First-principles data

1. monoclinic Sr5CaS6 [C2/m], evaluated at temperature T = 300 K: r2SCAN+rVV10 lattice thermal conductivity κ_L in the a direction 7.7 W m-1 K-1, lattice thermal conductivity κ_l in the b direction 7.4 W m-1 K-1, κ_L along c 7.9 W m-1 K-1
2. Zn2Al2S5 [P21]: r²SCAN C44 25.1 GPa, C55 27.6 GPa, C66 24.8 GPa, C15 0.1 GPa, C25 0.1 GPa, C35 0.0 GPa
3. TiZrInN [P63/mmc], chemically disordered alloy: r²SCAN average Ti–N bond length 2.12 Å, average Zr–N bond length 2.25 Å
4. Y3Ga5Al6 [Pmmn]: r²SCAN plasma frequency 3.14 eV, √⟨v_F²⟩ 5.62 ×10⁵ m/s, ρ·λ 31.1 ×10⁻¹⁶ Ω m², minimum plasma frequency 2.89 eV, max. plasma freq. 3.58 eV, electrical resistivity times electron mean free path (ρ·λ) for transport along the best axis 26.0 ×10⁻¹⁶ Ω m²
5. CaCu4In [F-43m], (110) surface: r²SCAN work function 3.7 eV
6. perovskite lanthanum indium oxide: r²SCAN electron Fröhlich coupling constant 1.96, electron polaron binding energy E_p 118 meV, electron-polaron mass m_pol 0.69 m_e, Fröhlich α (holes) 3.31, stabilisation energy of the hole polaron 201 meV, m_pol (holes) 2.9 m_e
7. monoclinic CrF3·2H2O [P21/c]: r2SCAN+U+rVV10 mean Cr Bader volume 7.5 Å³, mean O Bader volume 15.3 Å³, mean H Bader volume 1.4 Å³, mean F Bader volume 13.8 Å³
8. orthorhombic NaMgH3 (sodium magnesium hydride) [Pnma]: r²SCAN C11 81.3 GPa, C12 23.7 GPa, C13 16.8 GPa, C22 74.7 GPa, C23 23.3 GPa, C33 81.8 GPa
9. monoclinic CrTa2SeS5 [Cm]: r2SCAN+rVV10 Cr-projected spin moment magnitude from a calculation with spin-orbit coupling 2.18 μ_B, net spin moment μ_S from a spin-orbit calculation 2.00 μB per formula unit
10. triclinic MnVCl6 [P1]: r2SCAN+U+rVV10 net spin moment 0.8 μB per atom
11. PtO2 (110) [Pnnm] grown on Na2S (110) [Fm-3m]: r2SCAN+rVV10 with HSE06 band edges valence band lineup (PtO2 measured from Na2S) 0.20 eV, conduction band lineup (PtO2 measured from Na2S) -1.27 eV
12. AlAs1−xSbx (x = 0.6875)/InAs1−xSbx (x = 0.1875) interface, (001) orientation, at the in-plane lattice constant of InAs: HSE06 with spin–orbit coupling conduction band lineup (InAs0.8125Sb0.1875 measured from AlAs0.3125Sb0.6875) -1.145 eV, valence band lineup (AlAs0.3125Sb0.6875 measured from InAs0.8125Sb0.1875) -0.144 eV, theoretical energy gap of AlAs0.3125Sb0.6875 1.401 eV, theoretical energy gap of InAs0.8125Sb0.1875 0.112 eV
13. tetragonal WIrZn [P4/nmm]: r²SCAN W 5d PDOS per atom integrated over occupied states 4.9, band center ε_5d − E_F of occupied W states -2.83 eV, Ir 5d PDOS per atom integrated over occupied states 8.1, band center ε_5d − E_F of occupied Ir states -3.26 eV, Zn 3d PDOS per atom integrated over occupied states 10, band center ε_3d − E_F of occupied Zn states -7.62 eV
14. monoclinic Na2SrNi2O6 [C2/c]: r2SCAN+U mean atomic volume 12 Å3/atom
15. trigonal ZrNiAgAl [P-3m1]: PET-OMat-S (machine-learned potential) polycrystalline shear modulus in the Voigt-Reuss-Hill approximation 49.22 GPa, modulus of elasticity (Hill average) 130.1 GPa, single-crystal elastic constant C11 195.1 GPa, single-crystal elastic constant C12 93.56 GPa, single-crystal elastic constant C13 81.83 GPa, single-crystal elastic constant C33 189.9 GPa
16. monoclinic W3Te4Se2 [C2/c]: HSE06 net spin moment 0.0 μB per atom
17. Sr2CeHgS5 [Cmc21]: r2SCAN+rVV10 E above hull 29 meV per atom, cohesive energy 4.53 eV per atom, D_calc 5.07 g/cm³, heat of formation with spin-orbit effects included -1.831 eV per atom
18. cubic Lu2Mn2O7 [Fd-3m]: r2SCAN+U and HSE06 highest LO frequency of the IR-active modes 719 cm^-1
19. As in place of Si at the interface of NiSi2(001) on Si(001), 1.69×10¹⁴ per cm²: HSE06 (remark: an idealized interface; the same calculation in r2SCAN failed its lab check) energy on the substitutional site in the interior of Si relative to the main interface site 0.31 eV, E(Si site, 3rd atomic layer of Si) − E(main interface site) 0.00 eV, E_rel (Si site, NiSi2 interior, main interface site = 0) 0.66 eV
20. PtZnAl4 [I41/amd]: r²SCAN Pt 5d PDOS per atom integrated over occupied states 9.0, band center ε_5d − E_F of occupied Pt states -4.63 eV, Zn 3d PDOS per atom integrated over occupied states 9.9, band center ε_3d − E_F of occupied Zn states -8.03 eV, Al 3p PDOS per atom integrated over occupied states 2.2, band center ε_3p − E_F of occupied Al states -3.71 eV
21. tetragonal Sc5Cu4Ga [P4/mmm]: r²SCAN Fermi-level DOS projected onto Sc 3d orbitals (per eV per Sc atom) 0.84, Fermi-level DOS projected onto Cu 3d orbitals (per eV per Cu atom) 0.11, Fermi-level DOS projected onto Ga 4s orbitals (per eV per Ga atom) 0.021, Fermi-level DOS projected onto Ga 4p orbitals (per eV per Ga atom) 0.30
22. CmAt3 [R-3]: r2SCAN+rVV10 total magnetization 0.00 μB per formula unit
23. triclinic C12H11N3O2 [P-1]: r2SCAN+rVV10 Pugh's ratio B/G 2.41, speed of longitudinal sound waves 3.71 km/s, v_t 1.92 km/s, Debye-averaged speed of sound 2.15 km/s, θ_D 305 K, minimum lattice thermal conductivity κ_min 0.95 W m-1 K-1
24. tetragonal Zn3BeTe4 [I-42m], evaluated at temperature T = 300 K: r2SCAN+rVV10 phonon thermal conductivity in the a direction inside one 100 nm grain 5.8 W m-1 K-1, b-axis κ_ph within one 100 nm crystallite 5.8 W m-1 K-1, c-axis lattice thermal conductivity of a single 100 nm grain 4.8 W m-1 K-1